First-principles data

1. Pb3TeSe2 (space group P-3m1): hybrid DFT (HSE06) calculated energy band gap 0.87 eV
2. CdTe, -3% strain applied along the [111] axis: GW (G0W0 from PBE) calculated energy band gap 1.28 eV; vs expt.: unstrained CdTe (F-43m): band gap = 1.56 eV (bulk)
3. Ba2BiSbBr2 (space group P-4m2): r²SCAN+rVV10 calculated energy band gap 0.00 eV
4. NbI4Br (space group Pmmn): hybrid DFT (HSE06) calculated energy band gap 1.82 eV
5. MoCl3 (space group Pmmn): r²SCAN+rVV10 calculated energy band gap 1.93 eV
6. NaAgO2 (space group C2/m): hybrid DFT (HSE06) calculated energy band gap 2.38 eV
7. Hg2MoO4 (space group I222): hybrid DFT (HSE06) calculated energy band gap 2.65 eV
8. Sr2LuNbO6 (space group I4mm): hybrid DFT (HSE06) calculated energy band gap 4.50 eV
9. LiBiO2 (space group Cc): rev-vdW-DF2 calculated energy band gap 1.21 eV
10. cubic Li3Sb, biaxially strained by +1.6% in the (001) plane: PBEsol+D3(BJ) calculated energy band gap 0.60 eV; vs expt.: unstrained Li3Sb (β, Fm-3m): band gap = 1.25 eV
11. NaMn4AsTe3 (space group P4mm): hybrid DFT (HSE06) calculated energy band gap 1.91 eV
12. NaMgAs (space group P4/nmm), +2% biaxial strain in the (001) plane, other dimensions held: HSE06@PBE calculated energy band gap 1.60 eV
13. zinc-blende BeS: GW (G0W0 from PBEsol) calculated energy band gap 4.25 eV; vs expt.: band gap = 5.5 eV
14. GeSiCSn (space group Cm): LAK calculated energy band gap 0.00 eV
15. Sr2SnGeO6 (space group I4/m): hybrid DFT (HSE06) calculated energy band gap 3.06 eV
16. rutile MgF2 (space group P42/mnm): GW (G0W0 from PBEsol) calculated energy band gap 11.51 eV; vs expt.: band gap = 12.2 eV
17. Li2ZrF6 (space group C2/c): hybrid DFT (HSE06) calculated energy band gap 7.95 eV
18. Cd2HgSTe2(010) (space group Imm2), film 8.9 angstroms in thickness: HSE06@PBE calculated energy band gap 1.44 eV
19. HgZnSSe (space group R3m): hybrid DFT (HSE06) calculated energy band gap 0.81 eV
20. ScAlO3 (space group R3m): DD-r²SCANH calculated energy band gap 7.21 eV
21. MgHgO2 (space group R-3m): hybrid DFT (HSE06) calculated energy band gap 3.21 eV
22. cristobalite-type BPO4 (space group I-4): HSE06@PBE calculated energy band gap 9.33 eV
23. zinc-blende AlP, (001)-plane biaxial strain: +1%, cell clamped out of plane: hybrid DFT (HSE06) calculated energy band gap 2.33 eV; vs expt.: unstrained AlP (F-43m): band gap = 2.43 eV
24. ZrIr3 (space group P63/mmc): DFT-PBE calculated energy band gap 0.00 eV